Task: estimate the DFT-HSE06 result for C18H16 (space group No. 15).
Answer: calculated minimum vertical gap between the valence and conduction bands 3.29 eV and calculated SOC-corrected band gap 2.96 eV

Task: estimate the DFT-r2SCAN result for the (100) facet of potassium strontium hexanitrocuprate(II) (space group No. 69) (terminated by N over K2O4 and, on the other side, terminated by 2 O over SrCuN4O4).
Answer: mean surface excess energy per unit area 0.26 J/m2 and mean direction-averaged surface stress (tensile positive) 0.8 N/m

Task: estimate the DFT-PBEsol result for A15 SnMo3 (space group No. 223) (-2% biaxial strain in the (001) plane).
Answer: cell volume per atom 16 Å³ per atom

Q: What does r2SCAN+rVV10 give for Cd2CP2O6Cl2·5H2O (space group P-1)?
A: The elastic stiffness C44 is 9.7 GPa, the elastic stiffness C55 is 9.6 GPa, the elastic stiffness C66 is 16.7 GPa, the elastic stiffness C14 is -0.1 GPa, the elastic stiffness C15 is 0.3 GPa and the elastic stiffness C16 is 5.2 GPa.

Task: estimate the rVV10 result for TiNbMoZn (space group P4mm).
Answer: calculated electronic band gap 0.0 eV

Task: estimate the HSE06+BSE result for CaBi2ZrO6 (space group R3).
Answer: binding energy of the first direct exciton 0.474 eV, spectral position of the lowest-energy bright exciton 4.027 eV and index of refraction at 589 nm (excitons included) 2.424

Task: estimate the PET-MAD-S 1.6 (machine-learned potential) result for lithium hydride (space group No. 160) (-4.5% biaxial strain in the (0001) plane, other dimensions held).
Answer: E(ε) − E(0) 13.31 meV atom⁻¹ and average of the two in-plane principal stresses (tension taken as positive) -6.364 GPa

Task: estimate the DFT-r2SCAN result for Lu2O2S (space group P-3m1).
Answer: me* (∥ ab) 0.62 m0 and electron mass parallel to the c-axis 0.78 m0